Crystal; Symmetry; Theory; Cell volume V [Å³]; Number of atoms in the cell
Ni2AlAs; Pmc21; DFT (PBE); 109.0; 8